DFT results

crystal & symmetry & case & method & result \\
\hline
SeF$_{4}$ (selenium(IV) fluoride) & P2$_{1}$, #4 & at 0.5 GPa & rVV10 & lowest optical phonon at the zone centre (negative if imaginary) 26.58 cm⁻¹ \\
TaCoSe$_{5}$ & Cmcm, #63 & +0.75% uniaxial strain along [100] & PBEsol+DMFT & largest lasting moment of a d shell in the paramagnet 0.256 μB; largest instantaneous moment of a d shell 1.379 μB; mass enhancement of the quasiparticles 1.174 \\